Calculated properties

| compound | space group | theory | remark | magnetic moment per formula unit [μB] |
|---|---|---|---|---|
| Mn3NbFe2 | P4/mmm | r²SCAN | another spin order may be lower | 13.80 |
| Pt₂BiO₄ | I4₁/a | PBE | - | 0.00 |